DFT results

Formula; Symmetry; Functional; Remark; Result
AlO(OH); Pmn21; r2SCAN+rVV10; -; total spin moment 0.00 μB/formula unit
La2CoGaC; P4/mmm; r2SCAN; -; net magnetic moment per formula unit 0.00 μB
Cs3TlF6; R-3c; r2SCAN; -; net moment per formula unit 0.00 μB
NaFe2O3; P-3m1; PBE; not the ground state; magnetic moment 9.0 μB per formula unit
YPdH3; P-6m2; r2SCAN; -; total spin moment per formula unit 0.00 μB
Zr2TiAl; Fm-3m; SCAN+rVV10; -; net moment 2.43 μB per formula unit
Fe5Co3; Im-3m; WC; -; net moment per formula unit 18.11 μB
SrPd2Cd9; I41/amd; r2SCAN; -; magnetic moment 0.00 μB per formula unit
Sc8C3OS4; R-3m; PBEsol; -; net moment 0.00 μB/formula unit
TiMo3Sn2; P3m1; r2SCAN; the magnetic order is undecided; net magnetic moment 0.20 μB per formula unit
Fe5Rh3; Im-3m; PBEsol; -; magnetic moment 17.81 μB per formula unit
ScGa2; P6/mmm; r2SCAN; -; magnetic moment 0.00 μB/formula unit